Calculated properties

tetragonal MnGeOS (space group P4/nmm) | DFT-r2SCAN | resistivity times mean free path along worst axis 101 ×10⁻¹⁶ Ω m²
tetragonal SrZnGa₂Al (space group I4̄m2) | DFT-r2SCAN | resistivity times mean free path along worst axis 36.3 ×10⁻¹⁶ Ω m²
orthorhombic Mg₂FeIrGe₂ (space group Ibam) | DFT-r2SCAN | resistivity times mean free path along worst axis 89.1 ×10⁻¹⁶ Ω m²
ScRhCu2 (space group I4/mmm) | DFT-r2SCAN | resistivity times mean free path along worst axis 21.6 ×10⁻¹⁶ Ω m²
tetragonal PdCu₂Au₉ (space group P4/mmm) | DFT-r2SCAN | resistivity times mean free path along worst axis 10.7 ×10⁻¹⁶ Ω m²
tetragonal Pd₆AuSn (space group P4/mmm) | DFT-r2SCAN | resistivity times mean free path along worst axis 11.4 ×10⁻¹⁶ Ω m²
trigonal Sc₂MgHf₂ (space group P3̄m1) | DFT-r2SCAN | resistivity times mean free path along worst axis 276 ×10⁻¹⁶ Ω m²
tetragonal MgCrNi₆ (space group P4/mmm) | DFT-r2SCAN | resistivity times mean free path along worst axis 26.2 ×10⁻¹⁶ Ω m² | spin polarisation of current 0.0 %
orthorhombic CuAuSn₂Se₄ (space group Fmm2) | r²SCAN+rVV10 | resistivity times mean free path along worst axis 48.6 ×10⁻¹⁶ Ω m²
rhombohedral La₂Mn₂Co₁₅ (space group R3̄m) | DFT-r2SCAN | resistivity times mean free path along worst axis 21.9 ×10⁻¹⁶ Ω m² | spin polarisation of current 81 %
rhombohedral Sr₂RhAl₂ (space group R3̄m) | DFT-r2SCAN | resistivity times mean free path along worst axis 198 ×10⁻¹⁶ Ω m²
tetragonal SrMg₉Ga₂ (space group I4₁/amd) | DFT-r2SCAN | resistivity times mean free path along worst axis 23.9 ×10⁻¹⁶ Ω m²
tetragonal TmZrSb (space group I4/mmm) | DFT-r2SCAN | resistivity times mean free path along worst axis 23.4 ×10⁻¹⁶ Ω m² | spin polarisation of current 10 %
Rh2WIn (space group P4/mmm) | DFT-r2SCAN | resistivity times mean free path along worst axis 10.9 ×10⁻¹⁶ Ω m²
monoclinic Pt₅Zn (space group C2/m) | DFT-r2SCAN | resistivity times mean free path along worst axis 12.9 ×10⁻¹⁶ Ω m²
orthorhombic Ca₂AgZn₃ (space group Fmmm) | DFT-r2SCAN | resistivity times mean free path along worst axis 16.3 ×10⁻¹⁶ Ω m²
orthorhombic Hf₂Zn₃Ga₃ (space group Pmmm) | DFT-r2SCAN | resistivity times mean free path along worst axis 18.6 ×10⁻¹⁶ Ω m²
Ba6PtCuAu2 (space group R3) | DFT-r2SCAN | resistivity times mean free path along worst axis 49.9 ×10⁻¹⁶ Ω m²
orthorhombic FeNi₃Pt₂ (space group Fmmm) | DFT-r2SCAN | resistivity times mean free path along worst axis 16.8 ×10⁻¹⁶ Ω m² | spin polarisation of current 66 %
tetragonal La₂RuIr₃Sb₄ (space group P4̄m2) | DFT-r2SCAN | resistivity times mean free path along worst axis 38.7 ×10⁻¹⁶ Ω m²
tetragonal LaPdZnGe₂ (space group I4̄m2) | DFT-r2SCAN | resistivity times mean free path along worst axis 23.1 ×10⁻¹⁶ Ω m²
hexagonal TmPdZn (space group P6̄2m) | DFT-r2SCAN | resistivity times mean free path along worst axis 19.8 ×10⁻¹⁶ Ω m²
monoclinic Hf₂V₃Si₄ (space group P2₁/c) | DFT-r2SCAN | resistivity times mean free path along worst axis 23.1 ×10⁻¹⁶ Ω m²
tetragonal La₂ThRe₂N₆ (space group I4/mmm) | DFT-r2SCAN | resistivity times mean free path along worst axis 275 ×10⁻¹⁶ Ω m²